Calculated properties

DFT (PBEsol) predicts that AuIrLa (P-6m2, no. 187) has a unit cell volume of 67.86 Å³ and a number of formula units Z of 1.
CHGNet 0.3.0 (machine-learned potential) gives columbium (Nb) a unit cell volume (2 atoms) of 36.93 Å³.
r2SCAN meta-GGA gives CsErS<sub>2</sub> (R-3m, no. 166) a unit cell volume (hexagonal axes, 12 atoms) of 344.9 Å³.
DFT (PBEsol) gives LiNi2P2 (I4/mmm) a unit cell volume (Z = 2) of 126.4 Å³.